First-principles data

r2SCAN meta-GGA predicts that the (1 0 0) facet of Ga5Mn2 (P4/mbm) (terminated by a half layer of Ga, with Ga and Mn beneath) has a tensile surface stress averaged over directions of 1.1 N/m.